DFT results

We ran r²SCAN+rVV10 shifted to the HSE06 gap on KNaHfBr6 [P-31c] and found that its energy at which direct absorption first reaches 1 per micrometre is 4.67 eV, its calculated offset of the absorption onset above the band gap is 0.03 eV, its energy at which direct absorption first reaches 10 per micrometre is 4.71 eV, its absorption coefficient at 589 nm from direct transitions is 0.00 per μm and its ideal solar conversion efficiency of a 0.5 micron thick PV cell without phonon-assisted absorption is 0.0 %.

When V2Te3Se [No. 12] is calculated with HSE, the calculated electronic band gap is 0.00 eV.

We ran r²SCAN on the (310) face of HfZn [No. 221] and found that its surface energy per unit area is 2.14 J m-2.

When Zr8O3N [C2/m] is calculated with r²SCAN, the interband part of Im ε(ω) at a photon energy of 0.5 eV is 47, the interband part of Im ε(ω) at a photon energy of 0.75 eV is 31, the interband part of Im ε(ω) at a photon energy of 1 eV is 25, the interband part of Im ε(ω) at a photon energy of 1.25 eV is 26, the interband part of Im ε(ω) at a photon energy of 1.5 eV is 25 and the interband part of Im ε(ω) at a photon energy of 2 eV is 17.

We ran HSE on BiAl2S4 [P4/nnc] and found that its calculated electronic band gap is 3.38 eV.

When recoil-free γ-ray resonance absorption by antimony-121 in NaSbCl2F4 [No. 84] is calculated with r²SCAN, the chemical isomer shift of antimony with respect to InSb is 8.06 mm/s, the signed quadrupole coupling constant (QCC) of Sb is 3.09 mm/s, the main component Vzz of the EFG tensor at Sb is -7.06 ×10²¹ V/m² and the (Vxx − Vyy)/Vzz at the Sb site is 0.12.

When MnRhCoAl [No. 216] is calculated with HSE12s (remark: doubtful), the longitudinal sound speed in the polycrystalline material is 5.329 km/s, the transverse acoustic velocity vT in polycrystalline form is 2.858 km/s and the θD from elastic constants is 395.3 K.

We ran r²SCAN on Sr6SnO8 [Fm-3m] and found that its elastic modulus c11 is 174 GPa, its elastic modulus c12 is 51.5 GPa and its elastic modulus c44 is 51.8 GPa.

We ran r²SCAN on Ba2Hg3Sn [No. 8] and found that its real dielectric function ε1(633 nm) is -1.7 and its imaginary part of the relative permittivity at 633 nm is 21.

When NaSnP [P63mc] is calculated with r²SCAN+rVV10, the E above hull is 0.0 meV/atom, the cohesion energy is 3.11 eV/atom, the mass density is 3.80 g/cm^3 and the formation energy per atom including spin-orbit coupling is -0.392 eV/atom.

When MnCN2 [No. 166] is calculated with r²SCAN shifted to the HSE06 gap, the n(0) is 2.15, the ion-clamped dielectric constant is 4.61, the 589 nm refractive index is 2.22, the Δn (long-wavelength limit) is 0.803, the birefringence at 589 nm is 0.896 and the V-number is 20.

When CrRh2Ir [No. 38] is calculated with r²SCAN, the calculated electronic band gap is 0.00 eV.

We ran HSE on V2Te3 [No. 167] and found that its calculated electronic band gap is 0.00 eV.

When CuAg2Ga8 [No. 71] is calculated with r²SCAN, the real dielectric function ε1(633 nm) is -31 and the imaginary part of the relative permittivity at 633 nm is 29.

We ran PET-OMAD-S (machine-learned potential) on Si7C3 [Cm] and found that its incompressibility is 132 GPa.

We ran GGA-PBEsol on CsRbK2I4 [P2/m] and found that its lowest optical-branch frequency at the BZ center (negative for an imaginary mode) is 24.00 1/cm, its mean clamped-ion dielectric constant is 2.924 and its mean long-wavelength refractive index is 1.710.

We ran sX-LDA on SnGe6STe6 [No. 8] and found that its calculated width of the largest electronic gap close to EF is 0.583 eV and its calculated energy of the lowest unoccupied state relative to the highest occupied state is 0.583 eV.

We ran r²SCAN+rVV10 on melt-quenched amorphous La0.53Ti0.47O1.735 (remark: a learned potential made the glass) and found that its optical dielectric constant is 4.52 and its εs is 24.9.

We ran r²SCAN+rVV10 shifted to the HSE06 gap on Ta3SBr6Cl [P3m1] and found that its calculated offset of the absorption onset above the band gap is 0.00 eV, its energy at which direct absorption first reaches 10 per micrometre is 1.84 eV, its absorption coefficient at 589 nm from direct transitions is 5.9 per μm and its ideal solar conversion efficiency of a 0.5 micron thick PV cell without phonon-assisted absorption is 30.0 %.

When ZnO [Pmmn] is calculated with r²SCAN, the mass density is 6.07 g/cm^3 and the cohesion energy is 3.71 eV/atom. As measured, ZnO (P63mc) has a cohesive energy of 174 kcal/mol (four-coordinate structure). As measured, ZnO (hexagonal (6mm), P63mc) has a density of 5.68 g/cm³ (single crystal).

When Mn2(TeO3)Br2 [No. 11] is calculated with r²SCAN+U+rVV10, the Mn 3d electron count per atom (filled states) is 5.2, the manganese 3d band centre (filled states only, valence band top at zero) is -2.92 eV, the O 2p electron count per atom (filled states) is 5.1, the oxygen 2p band centre (filled states only, valence band top at zero) is -3.75 eV, the Te 5s electron count per atom (filled states) is 1.4 and the tellurium 5s band centre (filled states only, valence band top at zero) is -9.01 eV.

We ran r²SCAN+rVV10 on Pb3GeTe4 [Pm-3m] and found that its incompressibility is 46 GPa.

When CoNi2 [No. 141] is calculated with r²SCAN, the calculated electronic band gap is 0.00 eV.

We ran r²SCAN+U on BiCu2O2(AsO4) [Pnma] and found that its As NQCC (absolute value) is 53.4 MHz and its highest-frequency As NQR line is 29.3 MHz.

We ran r²SCAN + SOC on Ru2FeAl [No. 123] and found that its magnetic anisotropy energy density is 2.33 MJ/m³ and its E_MCA is 0.76 meV per magnetic atom.

When KLiNpSe3 [P21/m] is calculated with r²SCAN+rVV10, the effective mass of holes in the [101] direction is 1.7 mₑ, the hole effective mass along the b axis is 2.6 mₑ and the effective mass of holes in the [10−1] direction is 19 mₑ.

We ran r²SCAN on Ni2Fe3AlO8 [Imma] and found that its incompressibility is 196 GPa.

We ran r²SCAN+U on Li3NiCo2O6 [C2/m] and found that its E above hull is 12 meV/atom and its mass density is 5.00 g/cm^3.

When Sr2ZnFeO6 [No. 225] is calculated with r²SCAN+U (remark: metallic, and in good metals electrons carry most of the heat), the bulk modulus divided by modulus of rigidity is 2.04, the speed of longitudinal sound waves is 6.38 km/s, the vt is 3.48 km/s, the vm is 3.88 km/s, the Debye temp. is 510 K and the lower limit of lattice thermal conductivity is 1.4 W/(m K).

When the (110) face of CoCuAl2 [No. 225] (film 4.1 angstroms in thickness) is calculated with SevenNet-0 (machine-learned potential), the surface energy per unit area is 1.35 J m-2.

We ran r²SCAN on Ti2Co2Pt2ZnAl [P-4m2] and found that its Pt–Al nearest-neighbor distance is 2.60 Å, its Ti–Pt nearest-neighbor distance is 2.60 Å, its Co–Zn nearest-neighbor distance is 2.62 Å and its Ti–Co nearest-neighbor distance is 2.62 Å.

We ran HSE on Ruddlesden-Popper Sr2TiO4 [No. 139] (at the r2SCAN geometry) and found that its calculated minimum direct band gap is 3.71 eV.